Calculated properties

formula, space group, functional, result
Fe1 Pt1 Rh1, "P4/nmm, tetragonal", DFT (PBEsol), unit cell volume 80.12 Å³; number of atoms in the cell 6
Cd1 Hg2 Se2 Te1, "Cmc2_1, orthorhombic", MACE-MPA-0 (machine-learned potential), unit cell volume 786.8 Å³; number of formula units Z 4
Bi2 Mg4 Pb1 Zn1, "R3m, rhombohedral", r2SCAN meta-GGA, unit cell volume (hexagonal axes) 638.2 Å³; number of formula units Z 3; volume per atom 26.59 Å³
Mo1 Ta9, "C2/m, monoclinic", r2SCAN meta-GGA, unit cell volume (20 atoms) 355.1 Å³